formula  space group  theory  cell volume (10 atoms) [Å³]
FeSc2RuTe6  Pm  r2SCAN+rVV10  266.0